Cs2ZrO3 (Cmc21) was studied in r2SCAN, where its unit cell volume equals 627.1 Å³ and its number of formula units Z equals 4.
Within r2SCAN, SnGe2Si5 (R3m) is found to have a unit cell volume (hexagonal axes, 24 atoms) of 538.3 Å³ and a volume per atom of 22.43 Å³.
Within PET-MAD-S 1.6 (machine-learned potential), Ca3Hf3Pb2C2 (P-4m2) is found to have a volume of the unit cell (10 atoms) of 210.6 Å³.
Li2IrGe (F-43m) was studied in r2SCAN, where its conventional cell volume equals 207.0 Å³, its number of formula units Z equals 4 and its volume per atom equals 12.94 Å³.
Within PBE0, A15 V3Ir (Pm-3n) is found to have a unit-cell volume of 105.8 Å³ and a number of atoms in the cell of 8.
Within rev-vdW-DF2, Bi4Te2S (R-3m) is found to have a unit cell volume (hexagonal axes) of 678.7 Å³ and a number of formula units Z of 3.
ScHf2Ir4Zn (R-3m) was studied in r2SCAN, where its volume of the conventional unit cell (hexagonal axes, Z = 3) equals 390.5 Å³.
Pb3ZnSe4 (I-42m) was studied in HSE06, where its conventional cell volume equals 563.7 Å³, its number of atoms in the cell equals 16 and its volume per atom equals 35.23 Å³.
Within PBE, PbSnSeTe (R3m) is found to have a cell volume (hexagonal axes) of 378.8 Å³, a number of formula units Z of 3 and a volume per atom of 31.57 Å³.
Se (P-3m1) was studied in r2SCAN+D4, where its cell volume equals 72.36 Å³, its number of atoms in the cell equals 3 and its volume per atom equals 24.12 Å³.
Within MACE-MPA-0 (machine-learned potential), Mg2CdZn3O6 (C2) is found to have a volume of the conventional unit cell (24 atoms) of 311.5 Å³ and a volume per atom of 12.98 Å³.
Ba2CaLaTe4 (P2/m) was studied in BEEF-vdW, where its cell volume V equals 311.7 Å³ and its number of formula units Z equals 1.